BaPdGa (space group P213, cubic)
functional: DFT-r2SCAN
CIELAB a* − b*: -13.7

Sc6WO12 (space group R-3), +2.4% biaxial strain in the (0001) plane, other dimensions held
functional: DFT-HSE06
calculated energy gap: 4.63 eV

CaYAlHfO6 (space group P-1, triclinic)
functional: DFT-r2SCAN
net magnetization: 0.00 μ_B/atom

LaCu3S3 (space group R-3, rhombohedral)
functional: DFT-r2SCAN
occupied S 3p band centre relative to the VBM: -4.01 eV

Cs2PuB2O7 (space group C2/c, monoclinic)
functional: DFT-r2SCAN
electron band mass: 21.00 m_0

AgCu4AuSn2 (space group Pmm2, orthorhombic)
functional: DFT-r2SCAN
average volume per atom: 15.7 Å^3/atom

KSe (space group P63/mmc, hexagonal)
functional: DFT-r2SCAN
calculated Eg^dir: 1.278 eV

SrCaCoMoO6 (space group P42/m, tetragonal)
functional: DFT-PBEsol
E_f: -2.31 eV/atom

Ba2Te3 (space group P-1, triclinic)
functional: r2SCAN+rVV10
E_f: -1.63 eV/atom

TaWMoN3 (space group R3), +0.75% uniaxial strain along [0001]
functional: DFT-PBEsol
N(E) within ~0.4 eV of EF: 0.419 states/eV per atom
energy relative to the unstrained structure: 1.150 meV atom⁻¹
uniaxial stress (tension positive): 5.276 GPa

NbICl3 (space group Immm, orthorhombic)
functional: r2SCAN+rVV10
absolute value of eQV_zz/h at the iodine nucleus: 525 MHz
highest zero-field quadrupole resonance frequency of the I nuclei: 157 MHz

Y2Br5 (space group P21/m)
functional: DFT-HSE06
largest unsigned sphere-projected magnetic moment among yttrium sites: 0.18 μB